{"formula": "BiSbTe₃", "sg": "No. 160", "xc": "PBE+D3(BJ)", "unit cell volume (hexagonal axes, Z = 3) [Å³]": 484.9}
{"formula": "ordered In₀.₅Ga₀.₅P", "sg": "No. 65", "xc": "DFT (PBEsol)", "volume of the unit cell (16 atoms) [Å³]": 294.6}
{"formula": "Ba2InPO6", "sg": "P4/mmm", "xc": "PET-OMAD-S (machine-learned potential)", "unit-cell volume (Z = 1) [Å³]": 131.2}
{"formula": "GaN₃ScY", "sg": "No. 156", "xc": "PET-OMAD-S (machine-learned potential)", "unit cell volume [Å³]": 69.43, "number of formula units Z": 1, "volume per atom [Å³]": 11.57}
{"formula": "Ca₂IrPt₃", "sg": "No. 166", "xc": "AM05", "unit-cell volume (hexagonal axes, 18 atoms) [Å³]": 324.0}
{"formula": "Cl₄GaHgIn", "sg": "No. 12", "xc": "r2SCAN+rVV10", "conventional cell volume [Å³]": 965.2, "number of atoms in the cell": 28, "volume per atom [Å³]": 34.47}
{"formula": "Lu₂NbO₇Ti", "sg": "No. 8", "xc": "DFT (PBEsol)", "unit cell volume (Z = 2) [Å³]": 320.8, "volume per atom [Å³]": 14.58}
{"formula": "CsTiCl₃ (cesium trichlorotitanate(III))", "sg": "No. 194", "xc": "r2SCAN+U+rVV10", "unit-cell volume [Å³]": 279.6, "number of formula units Z": 2}